First-principles data

Calculations on ZnScY2C in P4/mmm with r²SCAN yield a Re(ε) at 633 nm of 4.4 and an imaginary part of the dielectric constant at a wavelength of 633 nm of 11.
With r²SCAN, we obtain for MnCuSb2 in P-3m1 a Re(ε) at 633 nm of -14 and an imaginary part of the dielectric constant at a wavelength of 633 nm of 27.
Calculations on W6B4C in Pbam with r²SCAN yield a Re(ε) at 633 nm of 1.8 and an imaginary part of the dielectric constant at a wavelength of 633 nm of 36.
Calculations on AuSc in P2_1/m with r²SCAN yield a Re(ε) at 633 nm of -7.9 and an imaginary part of the dielectric constant at a wavelength of 633 nm of 14.
With r²SCAN, we obtain for Ti5GeSb2 in I4/mcm a Re(ε) at 633 nm of 1.3 and an imaginary part of the dielectric constant at a wavelength of 633 nm of 14.
With r2SCAN+rVV10, we obtain for ZnY4Te3 in Cmmm a Re(ε) at 633 nm of 1.1 and an imaginary part of the dielectric constant at a wavelength of 633 nm of 7.4.
With r²SCAN, we obtain for Pt3Ga2Sn in P21/m a Re(ε) at 633 nm of -2.9 and an imaginary part of the dielectric constant at a wavelength of 633 nm of 10.
With r²SCAN, we obtain for Ga6Zn6Ca in Immm a Re(ε) at 633 nm of -30 and an imaginary part of the dielectric constant at a wavelength of 633 nm of 31.
Calculations on Cu3Rh2Y in P6/mmm with r²SCAN yield a Re(ε) at 633 nm of -4.4 and an imaginary part of the dielectric constant at a wavelength of 633 nm of 21.
Calculations on BaIr2B2 in Fddd with r²SCAN yield a Re(ε) at 633 nm of 11 and an imaginary part of the dielectric constant at a wavelength of 633 nm of 11.
With r²SCAN, we obtain for LaPd2Sn2 in C2/m a Re(ε) at 633 nm of -2.3 and an imaginary part of the dielectric constant at a wavelength of 633 nm of 11.
Calculations on NiRu4Ga5 in P4/mmm with r²SCAN yield a Re(ε) at 633 nm of 1.6 and an imaginary part of the dielectric constant at a wavelength of 633 nm of 8.0.